Task: estimate the DFT-r2SCAN result for CaRh2P2 (I4/mmm).
Answer: electrical resistivity along the a axis at 300 K 100 μΩ-cm and resistivity ρc at T = 300 K 36 μΩ-cm

Q: What does r2SCAN+rVV10 and r2SCAN give for Ge3As2P (C2/m)?
A: The electron polaron coupling constant α is 0.071, the electron polaron binding energy Ep is 2.1 meV, the electron effective mass including polaronic renormalisation is 0.41 m_0, the hole Fröhlich coupling constant is 0.094, the stabilisation energy of the hole polaron is 2.9 meV and the effective mass of the hole polaron is 0.35 m_0.

Task: estimate the DFT-r2SCAN result for Sr3ZnPdO6 (R-3c).
Answer: r.m.s. amplitude of thermal vibration of Sr along the c-axis at T = 298 K 0.079 Å, rms thermal displacement of Sr atoms normal to the c axis at 298 K 0.075 Å, r.m.s. amplitude of thermal vibration of Zn along the c-axis at T = 298 K 0.071 Å, rms thermal displacement of Zn atoms normal to the c axis at 298 K 0.093 Å, r.m.s. amplitude of thermal vibration of Pd along the c-axis at T = 298 K 0.054 Å and rms thermal displacement of Pd atoms normal to the c axis at 298 K 0.058 Å

Task: estimate the DFT-r2SCAN result for LiCa2Si3 (Pnnm).
Answer: elastic tensor component C44 32.3 GPa, elastic tensor component C55 46.4 GPa and elastic tensor component C66 34.2 GPa

Q: What does HSE06+D3 give for C14H12N2O4 (P-1) ((001) in-plane biaxial strain of -0.8%) (remark: doubtful)?
A: The reciprocal of the direction-averaged inverse hole effective mass is 4.798 m_0.

Q: What does r2SCAN with HSE06 band edges give for a tantalum-on-scandium antisite defect in ScTaO4 (Pnc2) (optimal growth conditions for forming the defect) (remark: further charges may be stable)?
A: The formation energy with the Fermi level at midgap is -2.85 eV.

Q: What does r2SCAN+rVV10 give for Na4Y3UTe8 (R-3m)?
A: The hole effective mass in the ab plane is 31 m_0.

Task: estimate the DFT-r2SCAN result for Sr2ZnGa2 (C2/m).
Answer: spectral extent of optical hyperbolicity 0.00 eV and average interband ε₂ between 800 and 2500 nm 27

Q: What does r2SCAN with HSE06 band edges give for the oxygen vacancy in La4Zr3O12 (P1) (crystallographic site 1a located at 0.66, 0.49, 0.18)?
A: The number of unpaired electrons per defect of charge +2 is 0.00, the number of unpaired electrons per defect of charge +1 is 1, the number of unpaired electrons per defect of charge 0 is 0.00, the number of unpaired electrons per defect of charge -1 is 1 and the number of unpaired electrons per defect of charge -2 is 0.00.

Task: estimate the DFT-r2SCAN result for Zn2GaSbO6 (R3).
Answer: 1D u_rms(Zn) at 0 K 0.042 Å, 1D u_rms(Ga) at 0 K 0.036 Å, 1D u_rms(Sb) at 0 K 0.028 Å and 1D u_rms(O) at 0 K 0.053 Å

Task: estimate the vdW-DF2 result for LiBH4 (Pnma).
Answer: formation enthalpy -0.44 eV atom⁻¹
As measured, LiBH4 (Pnma) has a formation enthalpy of -200 kJ/mol, or -0.345 eV/atom.

Task: estimate the DFT-r2SCAN result for the Fe5Co2 (10-17) surface (R-3m).
Answer: work function 4.92 eV